{"compound": "MoRuGe", "space_group": "P-6m2, no. 187", "method": "MACE-MPA-0 (machine-learned potential)", "unit-cell volume [Å³]": 44.16, "number of formula units Z": 1}
{"compound": "ordered TiSe1.25Te0.75", "space_group": "P3m1, no. 156", "method": "BEEF-vdW", "unit-cell volume [Å³]": 312.6, "number of atoms in the cell": 12}
{"compound": "cubic BaF2", "space_group": "Fm-3m", "method": "PET-OMAD-S (machine-learned potential)", "unit-cell volume [Å³]": 233.4, "number of formula units Z": 4}
{"compound": "Fe4Co3Ni", "space_group": "I4/mmm, no. 139", "method": "EAM (force field)", "unit-cell volume [Å³]": 182.6, "number of atoms in the cell": 16}
{"compound": "Ga2ScInN4", "space_group": "Pmmm, no. 47", "method": "SevenNet-0 (machine-learned potential)", "unit-cell volume [Å³]": 89.85, "number of formula units Z": 1, "volume per atom [Å³]": 11.23}
{"compound": "PbVO3Cl", "space_group": "Pnma", "method": "revPBE", "remark": "it relaxed far from the starting structure", "unit-cell volume [Å³]": 547.2, "number of atoms in the cell": 24, "volume per atom [Å³]": 22.80}
{"compound": "MgGeO3", "space_group": "R32, no. 155", "method": "rigid-ion Morse (force field)", "unit-cell volume (hexagonal axes, Z = 6) [Å³]": 293.8}
{"compound": "Al4In4Te2Se3S3", "space_group": "P3m1", "method": "DFT (LDA)", "unit-cell volume [Å³]": 417.6, "number of formula units Z": 1}
{"compound": "InGaSc2O6", "space_group": "Cm", "method": "DFT-PBEsol", "unit-cell volume [Å³]": 238.5, "number of atoms in the cell": 20}
{"compound": "SrIrCoSi2", "space_group": "I-4m2, no. 119", "method": "optB88-vdW", "unit-cell volume (10 atoms) [Å³]": 174.4}
{"compound": "Ga2GeTe", "space_group": "I-42d, no. 122", "method": "r2SCAN+rVV10", "unit-cell volume (16 atoms) [Å³]": 418.4}
{"compound": "KMoF4", "space_group": "P4/mbm, no. 127", "method": "DFT-PBE", "unit-cell volume [Å³]": 210.4, "number of formula units Z": 2, "volume per atom [Å³]": 17.53}
{"compound": "HfZn", "space_group": "R-3m, no. 166", "method": "DFT-r2SCAN", "unit-cell volume (hexagonal axes) [Å³]": 1057, "number of formula units Z": 30}
{"compound": "LiC2O2", "space_group": "C2/m, no. 12", "method": "DFT-HSE06", "unit-cell volume [Å³]": 225.5, "number of atoms in the cell": 20, "volume per atom [Å³]": 11.27}
{"compound": "AlB2-type TaB2", "space_group": "P6/mmm, no. 191", "method": "PET-OMat-S (machine-learned potential)", "unit-cell volume (Z = 1) [Å³]": 27.65}
{"compound": "La2HgO4", "space_group": "P-3m1", "method": "DFT-r2SCAN", "unit-cell volume (7 atoms) [Å³]": 131.2, "volume per atom [Å³]": 18.75}